Computed values

We ran PBEsol on triclinic LiB3S5 (P1) and found that its unit-cell volume (9 atoms) is 158.8 Å³ and its volume per atom is 17.64 Å³.
When cubic IrGe3 (Im-3) is calculated with r2SCAN, the unit-cell volume is 641.3 Å³ and the number of atoms in the cell is 32.
When triclinic Co7Fe4Mn4Si5 (P1) is calculated with r2SCAN, the unit-cell volume is 216.6 Å³ and the number of atoms in the cell is 20.
We ran LDA on Ti3AlN (Pm-3m) and found that its unit-cell volume (5 atoms) is 66.90 Å³.
We ran SevenNet-l3i5+D3(BJ) (machine-learned potential) on orthorhombic YFBr2 (Immm) and found that its unit-cell volume is 224.4 Å³ and its number of formula units Z is 2.
We ran SevenNet-l3i5 (machine-learned potential) on TaNb2W3 (P4/mmm) and found that its unit-cell volume is 102.3 Å³ and its number of formula units Z is 1.
We ran PET-OMat-S (machine-learned potential) on cubic Ir4CrV3Ti8 (Pm-3m) and found that its unit-cell volume (16 atoms) is 238.4 Å³ and its volume per atom is 14.90 Å³.
When tetragonal SnPd2Rh (P4/mmm) is calculated with PBEsol, the unit-cell volume is 61.64 Å³ and the number of formula units Z is 1.
We ran EAM (force field) on tetragonal PtMoTi2 (P4/mmm) and found that its unit-cell volume is 65.75 Å³, its number of formula units Z is 1 and its volume per atom is 16.44 Å³.
When CdI2-type PtSe2 is calculated with LDA, the unit-cell volume is 57.49 Å³ and the number of formula units Z is 1.
When La6N5 (C2/m) is calculated with r2SCAN, the unit-cell volume (22 atoms) is 447.7 Å³.
When monoclinic AgCuSi4P6 (Cm) is calculated with vdW-DF-C09, the unit-cell volume is 451.9 Å³, the number of atoms in the cell is 24 and the volume per atom is 18.83 Å³.
We ran PBEsol on monoclinic Bi4Se4ICl3 (Pm) and found that its unit-cell volume is 354.8 Å³ and its number of formula units Z is 1.
When trigonal Hg2SSe (P3m1) is calculated with PBEsol+D3(BJ), the unit-cell volume is 319.9 Å³ and the number of atoms in the cell is 12.
We ran r²SCAN+D3 on monoclinic BiVO8Se2 (P21/c) and found that its unit-cell volume is 1306 Å³ and its number of formula units Z is 8.
When In6NP5 (Pmm2) is calculated with PBEsol, the unit-cell volume (Z = 1) is 281.6 Å³.